formula & symmetry & method & result \\
\hline
TaHfC$_{2}$ & P4/mmm, no. 123 & PBEsol & unit cell volume 46.04 Å³; number of atoms in the cell 4; volume per atom 11.51 Å³ \\
LaV$_{3}$SiBi & P-6m2, no. 187 & r2SCAN & unit cell volume (Z = 1) 124.6 Å³ \\
Rb$_{2}$Ba$_{4}$Si$_{2}$O$_{9}$ & I4/m, no. 87 & r2SCAN & unit cell volume (34 atoms) 608.3 Å³ \\
BaNb$_{2}$WO$_{6}$ & P-62m, no. 189 & r2SCAN & unit cell volume 147.4 Å³; number of atoms in the cell 10; volume per atom 14.74 Å³ \\